Simulation summary

Compound & Symmetry & System & Theory & Remark & Result & observed \\
\hline
In$_2$Na$_2$S$_3$Te & C2, No. 5 & - & PET-OMat-S (machine-learned potential) & - & bulk modulus 26 GPa & - \\
Ag$_5$Pd$_5$Sn$_2$ & Pmmm, No. 47 & Pmmm-type order, 67% pairs of dissimilar atoms & vdW-DF3-opt2 & doubtful: it includes the strain energy of another functional's geometry & energy of formation -0.21 eV/atom & - \\
Ca$_2$NiO$_6$Ta & P2$_1$/m, No. 11 & - & r²SCAN+U & - & calculated whole band gap of the insulating spin 2.77 eV & - \\
Cs3RbBa4As2Sb2 & I4mm & - & r2SCAN & - & energy of mixing from Cs2Ba2AsSb and Rb2Ba2AsSb in the P4mm structure 0.383 meV/atom & - \\
AuPdZn$_4$ & C2/m, No. 12 & - & r2SCAN & - & energy of formation -0.23 eV/atom & - \\
AsLaZr & P4/nmm, No. 129 & La$_{Zr}^{0}$ center, 24-atom cell, μ$_i$ = μ$_i$(pure element) & TM & doubtful: it includes the strain energy of another functional's geometry & defect formation energy 0.86 eV & - \\
Cd$_8$S$_3$SeTe$_4$ & Pm, No. 6 & - & MACE-MPA-0 (machine-learned potential) & - & energy of formation -0.53 eV/atom & - \\
AgBr$_4$Cu$_2$Rb & I222, No. 23 & - & r²SCAN+rVV10 & - & volume 28.6 Å³/atom & - \\
O$_4$SrTb$_2$ & Pnma, No. 62 & - & r2SCAN & - & highest phonon frequency 623 cm-1; highest longitudinal phonon frequency at gamma 623 cm-1; mean phonon frequency 274 cm-1; Debye temperature of the mean phonon frequency 525 K; widest phonon gap 41 cm-1; zero point energy 50.9 meV/atom & - \\
Ag(C$_6$H$_4$N$_2$)$_2$(NO$_3$) & C2, No. 5 & - & r²SCAN + spin-orbit coupling & - & valence spin splitting 1 meV; conduction spin splitting 0.00 meV & - \\
Hf$_3$InPd$_4$ & P4/mmm, No. 123 & - & r2SCAN & - & field gradient Vzz (Pd) 1.58 ×10²¹ V/m²; field gradient's asymmetry (Pd) 0.08; quadrupole coupling size (Pd) 25.1 MHz; highest NQR line (Pd) 7.53 MHz; field gradient Vzz (In) 0.45 ×10²¹ V/m²; field gradient's asymmetry (In) 0.00 & - \\
La$_3$N$_3$Ni$_2$P$_2$ & I4/mmm, No. 139 & (100) surface plane, 5.7 Å thick film & SevenNet-0 (machine-learned potential) & - & surface energy 1.09 J/m2 & - \\
Bi2TeS & R3m & - & HSE06 & - & lowest optical phonon at the zone centre (negative if imaginary) -84.89 cm⁻¹ & - \\
ZnTe (zinc telluride) & R3m, No. 160 & - & Stillinger-Weber (force field) & - & shear modulus (Hill average) 20.11 GPa; Young's modulus (Hill average) 53.34 GPa; elastic constant C11 79.43 GPa; elastic constant C12 38.44 GPa; elastic constant C13 35.90 GPa; elastic constant C33 81.80 GPa & ZnTe (F-43m): shear modulus 23 GPa (polycrystal, 298 K), Young's modulus 61.1 GPa \\
Hg$_2$MgSSe$_2$ & Cmc2$_1$, No. 36 & (100) surface plane, 12.7 Å thick film & HSE12 & - & surface electron affinity 4.35 eV & - \\
Ni2MoO6 & Pbcn & - & r²SCAN+U & - & density 5.80 g/cm³; energy above competing phases 125 meV/atom & - \\
β′-molybdenum(VI) oxide & - & Va$_{O}$ center, on the 4e position, fractional coordinates 0.21, 0.05, 0.5 & DD-RSH-CAM & further charges may be stable & transition level above valence band (+2/+1) 3.19 eV; transition level below conduction band (+2/+1) 0.41 eV & - \\
Ba$_2$Rh & P4$_2$/mnm, No. 136 & (100) surface plane, 10.7 Å thick film & r2SCAN & - & density of states within about 0.2 eV of the Fermi level 0.905 states/eV per atom & - \\
AsAuFLa & P4/nmm, No. 129 & - & r2SCAN & - & colour CIELAB (L*) 74; colour CIELAB (a*) 2; colour CIELAB (b*) -6; colour CIELAB (C*) 6 & - \\
C$_{34}$H$_{32}$N$_2$S$_2$ & P-1, No. 2 & - & r²SCAN+rVV10 & - & energy of formation 0.04 eV/atom & - \\
AgNpSbS4 & Imma & - & r²SCAN+rVV10 & - & electron mass (along b) 5.0 m_e; electron mass (along c) 41 m_e & - \\
K$_4$Na$_2$O$_6$Te & P2$_1$/c, No. 14 & - & HSE06 & - & calculated least direct gap 4.25 eV & - \\
B$_4$MnZr & Pbam, No. 55 & - & r2SCAN & - & net moment 0.00 μB/atom & - \\
Bi$_3$Pd$_2$Sb$_3$Zr$_4$ & Fmm2, No. 42 & - & N12 & - & density of states within about 0.4 eV of the Fermi level 0.619 states/eV per atom & - \\